Computed values

N10Ti2W7 in Pm by r²SCAN → density 12.09 g/cm³, cohesive energy 6.68 eV/atom, states at Fermi level 0.22 per eV per atom